DFT results

According to HSE06, a neutral vacant gallium site (Va_Ga) in trigonal Sr₃TaGa₂O₉ in P3̄m1, No. 164 (30-atom supercell, referenced to the pure elements) (remark: doubtful: it includes the strain energy of another functional's geometry) has a formation energy E_f of 12.25 eV.
At the PET-OMAD-S (machine-learned potential) level, a neutral Ru-on-Ti antisite (next to 1 Al, 8 Ru and 5 Ti) in Ti5Ru8Al3 in P2/m (32-atom cell, from the pure elements) shows a formation energy E_f of 2.71 eV.
At the r2SCAN level, a neutral vacant selenium site (Va_Se) in tetragonal Ag₆SiO₄(SeO₄) in I4₁/amd, No. 141 (Se-rich conditions) shows a formation energy E_f of 5.32 eV.
At the PBEsol level, a neutral vacant silver site (Va_Ag) (site 1 of 2) in triclinic BaAg₂GeSSe₃ in P1, No. 1 (32-atom supercell, referenced to the pure elements) shows a formation energy E_f of 0.18 eV.